{"formula": "cubic LiAg2Ge", "sg": "Fm-3m", "xc": "r2SCAN", "net spin moment [μB per atom]": 0.0}
{"formula": "IrB3S3", "sg": "R3m", "xc": "r2SCAN", "net spin moment [μB per atom]": 0.0}
{"formula": "rhombohedral K2Ni3O4", "sg": "R-3m", "xc": "r2SCAN", "net spin moment [μB per atom]": 0.0}
{"formula": "TiH3", "sg": "Pm-3n", "xc": "r2SCAN", "net spin moment [μB per atom]": 0.0}